First-principles data

compound, space group, case, theory, remark, mean Fermi velocity [10⁵ m/s]
SnAg₂Mg, P4/mmm, -, r2SCAN, doubtful, 10.55
AgVSi₂, P4/mmm, -, r2SCAN+D3(BJ)-ATM, doubtful, 3.517
ZnGe, Cm, -, optPBE-vdW, doubtful, 6.340
AlRhPtRu, F4̄3m, on the lattice of RuPtNiAl, PBEsol, -, 2.265
Cd2PtAg, P4/mmm, -, optB88-vdW, doubtful, 8.616
Sc2RuPt, P4/mmm, -, AM05, doubtful, 5.053
CdPdSr, P6̄m2, -, vdW-DF3-opt1, doubtful, 6.320